Calculated properties

BaLaIn4 (F-43m) / r2SCAN meta-GGA / formation energy: -0.57 eV atom⁻¹
rock-salt potassium hydride / PBE+D3 / formation energy: -0.27 eV atom⁻¹; vs measured: formation enthalpy -57.9 kJ/mol (NaCl type, 298 K)
ordered GaTe<sub>0.5</sub>Se<sub>0.5</sub> (Pm) / PET-OMAD-S+D3(BJ) (machine-learned potential) / formation energy: -0.37 eV atom⁻¹
RbZnGaBr<sub>6</sub> (P312) / r2SCAN meta-GGA / formation energy: -1.28 eV atom⁻¹